Calculated properties

Task: estimate the r2SCAN+rVV10 with HSE06 band edges result for In2O3(100)/RbCaF3(100).
Answer: valence band step from RbCaF3 to In2O3 2.41 eV and conduction band step from RbCaF3 to In2O3 -3.70 eV

Task: estimate the r2SCAN+rVV10 with HSE06 band edges result for CaCrO4(110)/SrSe(100).
Answer: valence band step from SrSe to CaCrO4 -3.01 eV and conduction band step from SrSe to CaCrO4 -2.39 eV

Q: What does r2SCAN+rVV10 give for CuAlTe2(103)/CuInSe2(103), fit 2 (remark: not checked against measurements)?
A: The valence band step from CuInSe2 to CuAlTe2 is 0.25 eV and the conduction band step from CuInSe2 to CuAlTe2 is 1.80 eV.

Q: What does r2SCAN+rVV10 with HSE06 band edges give for MgTe2(110)/Ga2AsP(100) [zincblende (110)]?
A: The valence band step from Ga2AsP to MgTe2 is -0.292 eV and the conduction band step from Ga2AsP to MgTe2 is -0.309 eV.

Task: estimate the r2SCAN+rVV10 with HSE06 band edges result for ZnSe(110)/Si3Ge(112) [diamond structure (110)] (remark: not checked against measurements).
Answer: valence band step from Si3Ge to ZnSe -1.24 eV and conduction band step from Si3Ge to ZnSe 0.27 eV

Task: estimate the HSE06 result for InGaP2(112) [zincblende (110)]/AlP(110) (remark: not checked against measurements).
Answer: valence band step from AlP to InGaP2 0.69 eV and conduction band step from AlP to InGaP2 0.22 eV

Task: estimate the r2SCAN+rVV10 with HSE06 band edges result for HfO2(010) (Pbca)/ZnPdF6(01-12).
Answer: valence band step from ZnPdF6 to HfO2 1.47 eV and conduction band step from ZnPdF6 to HfO2 3.57 eV

Task: estimate the r2SCAN+rVV10 with HSE06 band edges result for P-3m1 La2O3(0001) on I-43d Bi4Si3O12(110).
Answer: valence band step from Bi4Si3O12 to La2O3 0.28 eV